First-principles data

Within DFT-r2SCAN, orthorhombic La2Ru3Ge5 (space group Ibam) is found to have a CIELAB lightness L* of 73, an a* value of 1, a CIELAB b* (+ yellow, − blue) of 3 and a chroma C* of 3.

orthorhombic CaRh2Al10 (space group Cmcm) was studied in DFT-r2SCAN, where its CIELAB lightness L* equals 84, its a* value equals -1, its CIELAB b* (+ yellow, − blue) equals 0.00 and its chroma C* equals 1.

Co5B2P (space group I4/mcm) was studied in DFT-r2SCAN, where its CIELAB lightness L* equals 77, its a* value equals 1 and its CIELAB b* (+ yellow, − blue) equals 6.

orthorhombic NiIrO4 (space group Cmmm) was studied in r²SCAN+U, where its CIELAB lightness L* equals 71, its a* value equals -7, its CIELAB b* (+ yellow, − blue) equals 10 and its chroma C* equals 12.

monoclinic PdAg2Au6 (space group C2/m) was studied in DFT-r2SCAN, where its CIELAB lightness L* equals 82, its a* value equals 1, its CIELAB b* (+ yellow, − blue) equals 7 and its chroma C* equals 7.

tetragonal Pd4BiAs2 (space group P4_2/mnm) was studied in DFT-r2SCAN, where its CIELAB lightness L* equals 81, its a* value equals 1, its CIELAB b* (+ yellow, − blue) equals 7 and its chroma C* equals 7.

Within DFT-r2SCAN, monoclinic Mg2AlGe (space group P2_1/m) is found to have a CIELAB lightness L* of 85, an a* value of 0.00, a CIELAB b* (+ yellow, − blue) of -3 and a chroma C* of 3.

monoclinic CaRh2Sb2 (space group C2/m) was studied in DFT-r2SCAN, where its CIELAB lightness L* equals 74, its a* value equals -2, its CIELAB b* (+ yellow, − blue) equals 5 and its chroma C* equals 6.